Crystal  Symmetry  Theory  Volumetric expansion from zero-point vibrations relative to the static lattice [% of volume]  Volume V at room temperature [Å³ per atom]  ρ(300 K) [g cm⁻³]  Static bulk modulus B_0 [GPa]  Bulk modulus at 0 K [GPa]  Bulk modulus at room temperature [GPa]  experiment
γ-Nb4N3  I4/mmm  r2SCAN  0.55  12.00  8.18  299  293  289  NbN0.75 (alloy, γ, I4/mmm): density 8.32 g/cm³ (pycnometric)
stannite Cu2CdGeTe4  -  r2SCAN+rVV10  0.37  28.43  6.00  54  53  52  density 6.12 g/cm³ (stannite, 300 K, X-ray)